Computed values

When NiRbAsF₆ (P3, trigonal) is calculated with PBEsol0, the highest spin magnetic moment among all atomic sites is 1.764 μB.
We ran DFT (PBEsol) on W₂Ba₃O₉ (R3̄m, rhombohedral) and found that its lowest zone-center optical phonon frequency (negative if imaginary) is 61.77 1/cm, its lattice thermal conductivity (κxx + κyy + κzz)/3 at 300 K is 2.945 W/(m·K), its κ_lat ⊥ c at 300 K is 3.437 W/(m·K), its lattice thermal conductivity parallel to c (300 K) is 1.961 W/(m·K) and its average lattice thermal conductivity of the isotopically pure crystal at 300 K is 2.950 W/(m·K).
We ran DFT (r2SCAN) on the (100) surface of La3InO6 (Cmc21) (ending in half a plane of O over La, half a plane of O and LaInO2) and found that its O surface-atom displacement along the outward normal, referenced to the slab center is -1.08 Å.
We ran DFT (r2SCAN) on Pd₃NiZrHf₂As₄ (Pm, monoclinic) and found that its Zr-site Vzz is 5.02 ×10²¹ V/m², its Zr quadrupolar asymmetry parameter ηQ is 0.97, its absolute value of eQV_zz/h at the zirconium nucleus is 21.4 MHz, its frequency of the uppermost Zr NQR line is 5.68 MHz, its Ni-site Vzz is 0.83 ×10²¹ V/m² and its Ni quadrupolar asymmetry parameter ηQ is 0.62.
When Sr4BiNTe (Cmcm) is calculated with r2SCAN+rVV10, the per-atom electron population of the occupied Bi(6s) states is 1.8, the centroid of the occupied Bi 6s PDOS (E_VBM = 0) is -9.93 eV, the per-atom electron population of the occupied Bi(6p) states is 4.9, the centroid of the occupied Bi 6p PDOS (E_VBM = 0) is -1.35 eV, the per-atom electron population of the occupied N(2p) states is 4.9 and the centroid of the occupied N 2p PDOS (E_VBM = 0) is -1.26 eV.
When tetragonal ZrOS is calculated with DD-r2SCANH with spin-orbit coupling, the DD-r²SCANH Eg(min. direct) − Eg(fundamental) is 0.00 eV.
We ran DFT (r2SCAN) on K₂Ga₂O₉P₂ (P1̄, triclinic) and found that its electron effective mass is 0.53 mₑ.
When Mg₆ScLa₂ (P6/mmm, hexagonal) is calculated with DFT (r2SCAN), the real part of the dielectric function at 633 nm is -10 and the absorptive part ε2 of the complex permittivity for 633 nm light is 17.
We ran DFT (r2SCAN) on MoTlRbO₄ (P2₁/m, monoclinic) and found that its electron DOS effective mass is 2.6 mₑ, its effective conduction band density of states (300 K) is 1e+20 cm^-3, its CB1–CB2 separation is 0.11 eV, its mh* is 1.4 mₑ, its hole DOS mass mdh is 2.1 mₑ and its VB effective density of states at 300 K is 7.7e+19 cm^-3.
We ran DFT (r2SCAN) on Sn₂SrBa₃ (Ibam, orthorhombic) and found that its dE_g/dP is -152 meV/GPa, its theoretical band-gap deformation potential dE_g/d ln V is 2.84 eV, its theoretical direct-gap volume deformation potential aV is 2.84 eV and its bulk modulus is 18.7 GPa.
When Sn₄SbAs₅ (I4/mmm, tetragonal) is calculated with DFT (r2SCAN), the minimum Sn–As interatomic distance is 2.86 Å and the minimum Sb–As interatomic distance is 2.88 Å.
When CoPt5Fe2 (I4/mmm) is calculated with BLYP (remark: doubtful: it includes the strain energy of another functional's geometry), the ΔHf is -0.14 eV atom⁻¹.
We ran DFT (r2SCAN) on ScY₂Ca (R3m, rhombohedral) and found that its hyperbolic spectral bandwidth Δ(ħω) is 0.00 eV and its mean ε2 over 800–2500 nm (interband only, no Drude term) is 34.
We ran r2SCAN+rVV10 on AmAl₂Se₄ (Cccm, orthorhombic) and found that its atomization energy per atom is 4.33 eV atom⁻¹, its density is 5.68 g/cc and its ΔEf with SOC is -1.306 eV atom⁻¹.
We ran DFT (r2SCAN) on As on N's site in amorphous Si3N4 (mean over sites) (remark: the same calculation in HSE06 failed its lab check in oxides; a learned potential made the glass) and found that its trap level Et − Ev (0/+) is -0.03 eV and its trap level Et − Ev (−/0) is 2.46 eV.
We ran r2SCAN+rVV10 on KMgCrSe3 (P21/m) and found that its K-site Vzz is -0.56 ×10²¹ V/m², its K quadrupolar asymmetry parameter ηQ is 0.55, its absolute value of eQV_zz/h at the potassium nucleus is 0.810 MHz, its frequency of the uppermost K NQR line is 0.425 MHz, its Mg-site Vzz is -1.03 ×10²¹ V/m² and its Mg quadrupolar asymmetry parameter ηQ is 0.74.
We ran HSE06+D3(BJ) on TaTiMoS6 (P3m1) and found that its mean density of states in a window of roughly ±0.2 eV centred on EF is 0.198 states/eV per atom.
We ran r2SCAN+U on SnIn₂CoO₆ (R3, rhombohedral) and found that its mean onsite force constant of the cobalt atoms is 154 N/m, its mean onsite force constant of the indium atoms is 263 N/m, its mean onsite force constant of the tin atoms is 414 N/m and its mean onsite force constant of the oxygen atoms is 196 N/m.
When RuFrF₆ (R3̄m, rhombohedral) is calculated with DFT (r2SCAN), the average Bader volume of Fr is 40.3 Å^3, the average Bader volume of Ru is 9.3 Å^3 and the average Bader volume of F is 17.1 Å^3.
We ran r2SCAN+D4 on CuRhTe4 (P2/m) and found that its density is 7.49 g/cc, its formation energy with respect to competing phases is 10 meV/atom and its D(EF) is 0.32 per eV per atom.
We ran MACE-MPA-0 (machine-learned potential) on Sr2CaPbTe4 (P2/m) (+1.5% uniaxial strain along [001], other dimensions held) (remark: without LO-TO splitting) and found that its highest-frequency Γ mode without LO–TO splitting is 161 1/cm.
When TiCuAl3 (I4mm) is calculated with DFT (r2SCAN) (remark: doubtful: the average over energy may be far from the value at the Fermi level itself, and can even change the other way), the mean density of states in a window of roughly ±0.2 eV centred on EF is 0.321 states/eV per atom.
We ran DFT (r2SCAN) on NiGaAs (F-43m) and found that its EPC constant λ is 0.357 and its electron mean free path at 300 K is 8.242 nm.
We ran PET-OMAD-S (machine-learned potential) on PtRu (P4/mmm, tetragonal) and found that its volume per atom is 14.1 Å³ per atom.
When the (105) surface plane of Fe₅SiB₂ (I4/mcm, tetragonal) is calculated with DFT (r2SCAN), the γ_surf is 2.51 J/m².
When GaPO₄ (I4̄, tetragonal) (window: 120 400) is calculated with DFT (PBEsol), the phonon frequency ω of the strongest Raman-active mode with 120 < ω < 400 cm⁻¹ is 386 1/cm, the Raman scattering efficiency of the strongest peak in the 120–400 cm⁻¹ range is 131.8 10⁻⁹ per cm and steradian, the differential Raman cross-section per unit volume summed over all non-LO lines between 120 and 400 cm⁻¹ is 195.0 10⁻⁹ per cm and steradian, the integrated intensity of the strongest Raman peak between 120 and 400 cm⁻¹ relative to the whole spectrum is 60 % and the maximum phonon frequency ω_max at the Gamma point (no NAC) is 1036 1/cm.
We ran DFT (r2SCAN) on Ti27BC27 (P3m1) (no spin) and found that its density is 4.88 g/cc, its atomization energy per atom is 7.08 eV atom⁻¹ and its D(EF) is 0.18 per eV per atom.
When In6WO12 (R-3) (+2.4% biaxial strain in the (10-10) plane, other dimensions held) is calculated with DFT (PBEsol) (remark: doubtful: two programs disagree under PBEsol), the E_strained − E_unstrained is 14.91 meV/atom.
We ran r2SCAN+rVV10 on UBi₂NaS₆ (R3, rhombohedral) and found that its per-atom electron population of the occupied Bi(6s) states is 1.9, its centroid of the occupied Bi 6s PDOS (E_VBM = 0) is -9.94 eV, its per-atom electron population of the occupied Bi(6p) states is 2.1, its per-atom electron population of the occupied U(6d) states is 2.6, its per-atom electron population of the occupied U(5f) states is 2.8 and its centroid of the occupied U 5f PDOS (E_VBM = 0) is -0.82 eV.
When Cu2SiS2Te (Imm2) (at 12 GPa) is calculated with DFT (r2SCAN), the lowest zone-center optical phonon frequency (negative if imaginary) is 57.37 1/cm.
We ran DFT (r2SCAN) on Ga₂Rh₄FeMn (P4/mmm, tetragonal) and found that its plasma frequency ωp is 4.03 eV, its rms Fermi velocity ⟨v_F²⟩^(1/2) is 8.34 ×10⁵ m/s, its λ × ρ0 is 26.9 ×10⁻¹⁶ Ω m², its ωp,min is 3.92 eV, its highest plasma frequency ωp in any direction is 4.08 eV and its resistivity–mean free path product along the best axis is 25.8 ×10⁻¹⁶ Ω m².
When Mg₂AsBiO₆ (R3, rhombohedral) (lattice fixed to that of Mg₂ScBiO₆) is calculated with DFT (r2SCAN), the compression modulus is 137 GPa.